When UCr2Tl2S6 [C2/m] is calculated with r2SCAN, the modulus of the Cr atomic spin moment with SO coupling is 2.83 Bohr magnetons and the modulus of the U atomic spin moment with SO coupling is 1.74 Bohr magnetons.

When IrNi2 [I4/mmm] is calculated with r2SCAN, the modulus of the Ni atomic spin moment with SO coupling is 0.84 Bohr magnetons, the modulus of the Ir atomic spin moment with SO coupling is 0.60 Bohr magnetons and the net spin moment with SOC is 2.16 μB per formula unit.

We ran r²SCAN+rVV10 on Cu2SbBr6 [C2/m] and found that its modulus of the Cu atomic spin moment with SO coupling is 0.29 Bohr magnetons and its net spin moment with SOC is 0.97 μB per formula unit.

We ran r²SCAN+U on NpZnBa2O6 [Fm-3m] and found that its modulus of the Np atomic spin moment with SO coupling is 0.98 Bohr magnetons.

When Sn4Rh3MnSr2 [P-4m2] is calculated with r2SCAN, the modulus of the Mn atomic spin moment with SO coupling is 3.95 Bohr magnetons.